Formula; Symmetry; Theory; Result
Ir2HfSi; Cmcm; r2SCAN; "elastic constant (C44) 79.8 GPa; elastic constant (C55) 138 GPa; elastic constant (C66) 128 GPa"
NiCoTeO6; P42nm; PBEsol+U; "elastic constant (C11) 254 GPa; elastic constant (C12) 181 GPa; elastic constant (C13) 139 GPa; elastic constant (C33) 417 GPa; elastic constant (C44) 103 GPa; elastic constant (C66) 188 GPa"
C14H28MnN6O4S2; P-1, No. 2; r2SCAN+rVV10; "elastic constant (C45) -4.9 GPa; elastic constant (C46) -2.1 GPa; elastic constant (C56) -1.1 GPa"
Sr4Ga(CN2)N3; P21/c; r2SCAN; "elastic constant (C44) 54.8 GPa; elastic constant (C55) 37.4 GPa; elastic constant (C66) 34.8 GPa; elastic constant (C15) -32.9 GPa; elastic constant (C25) -8.2 GPa; elastic constant (C35) -14.6 GPa"
GdRh3B; Pm-3m; r2SCAN; "elastic constant (C11) 349 GPa; elastic constant (C12) 113 GPa; elastic constant (C44) 74.0 GPa"
BaSrCdAsP; Cmc21, No. 36; r2SCAN+rVV10; "elastic constant (C11) 100 GPa; elastic constant (C12) 33.1 GPa; elastic constant (C13) 26.6 GPa; elastic constant (C22) 79.9 GPa; elastic constant (C23) 30.9 GPa; elastic constant (C33) 58.0 GPa"
C2H4Li2N2O6S; P21/c; r2SCAN+rVV10; "elastic constant (C11) 86.0 GPa; elastic constant (C12) 35.9 GPa; elastic constant (C13) 28.6 GPa; elastic constant (C22) 52.7 GPa; elastic constant (C23) 29.1 GPa; elastic constant (C33) 51.9 GPa"
α-(UO2)2(C2O4)(OH)2·2H2O; -; r2SCAN+rVV10; "elastic constant (C44) 14.3 GPa; elastic constant (C55) 41.5 GPa; elastic constant (C66) 12.3 GPa; elastic constant (C14) 1.1 GPa; elastic constant (C15) -7.5 GPa; elastic constant (C16) -6.3 GPa"
C26H32Cd2N6O12; P-1, No. 2; r2SCAN+rVV10; "elastic constant (C24) 7.2 GPa; elastic constant (C25) -1.2 GPa; elastic constant (C26) -14.5 GPa; elastic constant (C34) 1.0 GPa; elastic constant (C35) 2.5 GPa; elastic constant (C36) -3.8 GPa"
C2H7N4O5PZn; P21/c, No. 14; r2SCAN+rVV10; elastic constant (C46) 4.7 GPa
Sr2Ni4InAs3; P-4m2; r2SCAN; "elastic constant (C11) 151 GPa; elastic constant (C12) 57.9 GPa; elastic constant (C13) 77.2 GPa; elastic constant (C33) 142 GPa; elastic constant (C66) 41.7 GPa"
Sc3Ag2Ga; P4/mmm, No. 123; r2SCAN; "elastic constant (C11) 115 GPa; elastic constant (C12) 72.2 GPa; elastic constant (C13) 75.1 GPa; elastic constant (C33) 119 GPa; elastic constant (C44) 58.1 GPa; elastic constant (C66) 54.3 GPa"